Computed values

ScNiCuIn (F-43m) by r²SCAN => wavelength (dip in reflectance) 420 nm, reflectance (dip in reflectance) 34 %
Ti₂N (No. 164) by HSE06 => lowest optical phonon at the zone centre (negative if imaginary) 209.1 cm⁻¹
HfNb₂C₂ (No. 71) by PBEsol => longitudinal speed of sound in a polycrystal 6.505 km/s, transverse speed of sound in a polycrystal 3.813 km/s, elastic Debye temperature 527.3 K
ScIBr (P21/m) by r2SCAN+rVV10 shifted to the HSE06 gap => refractive index at 589 nm (along b) 2.07, refractive index at 589 nm (nearly perpendicular to the ab plane) 2.27, refractive index at 589 nm (at 3° from a) 2.97
Bi2MgNiO6 (P21/c) by r2SCAN+U => plasma frequency 0.34 eV, rms Fermi velocity 1.21 ×10⁵ m/s, resistivity times mean free path 593 ×10⁻¹⁶ Ω m², lowest plasma frequency 0.29 eV, highest plasma frequency 0.37 eV, resistivity times mean free path along best axis 539 ×10⁻¹⁶ Ω m²
ZrCuSn2 (P4/nmm) by r²SCAN => states at Fermi level with spin-orbit coupling 0.49 per eV per atom
K₂Sn₂Ge₂O₇ (No. 164) by HSE06 => computed least direct gap 4.06 eV, computed band gap with spin-orbit coupling 3.30 eV, computed least direct gap with spin-orbit coupling 4.06 eV
Ta2IrTe6 (C2/m) by r2SCAN+rVV10 => shear modulus 22.8 GPa, Young's modulus 58.6 GPa, Poisson ratio 0.29, density 9.14 g/cm³, hydrostatic bulk modulus 40.6 GPa, universal anisotropy index 3.2
LaNiIn₃ (No. 107) by r²SCAN => colour CIELAB (L*) 78, colour CIELAB (a*) -1, colour CIELAB (b*) 2, colour CIELAB (C*) 2
BaSb₂O₆ (No. 162), N_O by r2SCAN with HSE06 band edges => emission width at 300 K (hole capture at charge -1) 0.67 eV
La₃(BO₃)S₃ (No. 2) by r²SCAN => vibrational free energy (50 K) 60 meV/atom, vibrational free energy (100 K) 58 meV/atom, vibrational free energy (200 K) 44 meV/atom, vibrational free energy (298 K) 21 meV/atom, vibrational free energy (600 K) -86 meV/atom, vibrational free energy (1000 K) -282 meV/atom
Mg3Rh2Cu (P-3m1) by r2SCAN+rVV10 => shear modulus 62 GPa, Young's modulus 157 GPa